[r2SCAN+rVV10] SiBr₃ [C2/m, No. 12]: hull distance = 5 meV atom⁻¹, cohesive energy = 3.14 eV per atom, ρ = 3.36 g cm⁻³